r²SCAN run on YbCu2Ge2 in I4/mmm finished: ρ = 8.83 g/cm^3, formation energy with respect to competing phases = -70 meV atom⁻¹, cohesion energy = 3.99 eV per atom, D(EF) = 0.48 per eV per atom
r²SCAN run on LiMnAuGa in F-43m finished: ρ = 9.07 g/cm^3, formation energy with respect to competing phases = 31 meV atom⁻¹, cohesion energy = 3.16 eV per atom, D(EF) = 0.23 per eV per atom
r²SCAN run on KFe2Te3 in P21/m finished: ρ = 4.63 g/cm^3, formation energy with respect to competing phases = -12 meV atom⁻¹, cohesion energy = 3.31 eV per atom
r²SCAN+rVV10 run on Sn2GeTe3 in P-3m1 finished: ρ = 6.45 g/cm^3, formation energy with respect to competing phases = 21 meV atom⁻¹, cohesion energy = 3.27 eV per atom
r²SCAN+rVV10 run on AsTe in Fm-3m finished: ρ = 6.63 g/cm^3, formation energy with respect to competing phases = 125 meV atom⁻¹, cohesion energy = 2.66 eV per atom, D(EF) = 0.48 per eV per atom
r²SCAN run on Mg3Pd4Au3Sn2 in P-3m1 finished: ρ = 10.79 g/cm^3, cohesion energy = 3.75 eV per atom, D(EF) = 0.32 per eV per atom
r²SCAN run on SrBr in Ibam finished: ρ = 3.78 g/cm^3, formation energy with respect to competing phases = 168 meV atom⁻¹, cohesion energy = 3.21 eV per atom, D(EF) = 0.31 per eV per atom
r²SCAN run on CsCr5S8 in C2/m finished: ρ = 3.99 g/cm^3, formation energy with respect to competing phases = -26 meV atom⁻¹, cohesion energy = 4.14 eV per atom